InGaAs2 in P3m1, No. 156 / PBEsol / unit cell volume (12 atoms): 305.6 Å³
Ti3N in R-3c, No. 167 / r2SCAN / volume of the unit cell (hexagonal axes): 330.2 Å³ / number of formula units Z: 6 / volume per atom: 13.76 Å³
half-Heusler LuPtBi in F-43m, No. 216 / BLYP / cell volume (12 atoms): 314.3 Å³
Sc2Br4ICl in Cm, No. 8 / PET-OMat-S+D3(BJ) (machine-learned potential) / cell volume V: 495.3 Å³ / number of formula units Z: 2
C12H8F2OS in P-1, No. 2 / r2SCAN+rVV10 / volume of the conventional unit cell (48 atoms): 474.7 Å³
VFe14Al in Cmmm, No. 65 / r2SCAN / unit cell volume (Z = 2): 381.1 Å³
Rb4PtBi2 in Immm, No. 71 / r2SCAN+rVV10 / cell volume V: 645.8 Å³ / number of formula units Z: 2
Hf3SiO8 in Immm, No. 71 / PBEsol / conventional cell volume (Z = 2): 270.3 Å³
orthorhombic MoB / r2SCAN / volume of the conventional unit cell (Z = 4): 82.40 Å³ / volume per atom: 10.30 Å³
K2PbSnBr6 in P4/mmm / PET-OMAD-S (machine-learned potential) / cell volume (Z = 1): 389.2 Å³
ScZrTiFe6 in I-4m2 / r2SCAN / conventional cell volume: 513.7 Å³ / number of formula units Z: 4
LiTl2AgTe4 in I-42m, No. 121 / HSEsol / unit cell volume: 481.4 Å³ / number of formula units Z: 2
ZnCd2F2Br4 in I4/mmm / PBEsol / cell volume V (Z = 2): 523.8 Å³ / volume per atom: 29.10 Å³
Sc6MnRh5 in Immm / r2SCAN / conventional cell volume (Z = 2): 407.8 Å³ / volume per atom: 16.99 Å³
LiAlSiS4 in I-4, No. 82 / PBEsol / unit-cell volume (14 atoms): 284.1 Å³
AuNiPdSn in P3m1, No. 156 / WC / cell volume: 71.49 Å³ / number of formula units Z: 1
Lu3HgN in Pm-3m, No. 221 / r2SCAN / unit cell volume (Z = 1): 99.75 Å³
BaNi2Ga2 in I4/mmm / r2SCAN / cell volume (Z = 2): 203.1 Å³
AuLiCuPSe4 in I-4, No. 82 / HSE06 / unit-cell volume (Z = 2): 356.9 Å³
NaSbS3 in Cmc21, No. 36 / r2SCAN+D3(BJ) (remark: doubtful: it relaxed to a cell whose proportions differ from the given one's by over 8%) / volume of the unit cell (Z = 4): 474.7 Å³ / volume per atom: 23.73 Å³
SrLaFe3O7 in Cmm2 / PBE+U / unit cell volume: 730.6 Å³ / number of formula units Z: 4 / volume per atom: 15.22 Å³
Pb5CdS6 in C2/m / PBEsol / conventional cell volume: 593.1 Å³ / number of formula units Z: 2
CaSnBr4 in C2/m, No. 12 / LDA / cell volume (12 atoms): 368.1 Å³
Mo2N in P63/mmc, No. 194 / PBE / cell volume V: 72.93 Å³ / number of atoms in the cell: 6 / volume per atom: 12.15 Å³
SrHfPd2 in P4/mmm, No. 123 / MACE-MPA-0 (machine-learned potential) / unit cell volume (Z = 1): 88.14 Å³ / volume per atom: 22.03 Å³
Cu5RhPt2 in P3m1, No. 156 / PBEsol / unit-cell volume (8 atoms): 102.7 Å³
Ra3GaN3 in P4/mmm, No. 123 / r2SCAN / unit cell volume (7 atoms): 178.4 Å³
Cs2SrZnBi2 in P-4m2, No. 115 / HSE12 / volume of the conventional unit cell: 255.8 Å³ / number of atoms in the cell: 6
Y2InBN4 in Cm, No. 8 / PBE / conventional cell volume: 294.1 Å³ / number of formula units Z: 2 / volume per atom: 18.38 Å³
MgAgGa in P-62m / r2SCAN / unit cell volume: 159.1 Å³ / number of formula units Z: 3
C6I6 in P21/c / rVV10 / unit-cell volume: 599.8 Å³ / number of atoms in the cell: 24 / volume per atom: 24.99 Å³
YS2 in P-1 / r2SCAN / unit cell volume (Z = 2): 137.9 Å³